Computed values

Rb4NpPu3Te8 (#166) by r2SCAN+rVV10 -> effective density of states for holes at T = 300 K 2.3e+19 cm^-3, separation of the two highest valence bands in the VBM spin channel 0.04 eV, energy separation between the spin-up and spin-down valence-band maxima 0.69 eV